monoclinic Mo$_2$WS$_2$Se$_4$ (space group Cm, No. 8); PET-MAD-S 1.6+D3(BJ) (machine-learned potential); lowest optical phonon at the zone centre (negative if imaginary): 94.15 cm⁻¹
rhombohedral AlGa$_2$In$_2$Sb$_5$ (space group R3m, No. 160); PET-OMat-S (machine-learned potential); lowest optical phonon at the zone centre (negative if imaginary): 26.33 cm⁻¹